Formula  Symmetry  Functional  Plasma frequency [eV]  Rms Fermi velocity [×10⁵ m/s]  Resistivity times mean free path [×10⁻¹⁶ Ω m²]  Lowest plasma frequency [eV]  Highest plasma frequency [eV]  Resistivity times mean free path along best axis [×10⁻¹⁶ Ω m²]
V5W2Cr2  P-1  r2SCAN meta-GGA  4.07  3.12  10.3  3.28  4.56  8.77
In₃La₂Sn₃  Pmmm  r2SCAN meta-GGA  5.79  8.59  13.4  5.70  5.91  12.9
Au₂La₈Ni  C2/m  r2SCAN meta-GGA  2.36  2.74  25.8  2.10  2.51  23.9
MnP₂RbS₇  C2  r2SCAN+rVV10  0.54  1.64  290  0.27  0.64  212
BaIrP₂Ru  I4̄m2  r2SCAN meta-GGA  3.48  5.30  23.1  2.10  3.99  17.7
Ti4CSe5  C2/m  r2SCAN meta-GGA  2.52  3.04  25.9  1.15  3.72  13.1
C₃Nb₄S₃Ti₂  C2/c  r2SCAN meta-GGA  3.79  4.91  17.5  2.63  4.34  13.8
Nb₂NiZn₃  P6₃/mmc  r2SCAN meta-GGA  3.18  2.88  15.8  3.15  3.23  14.1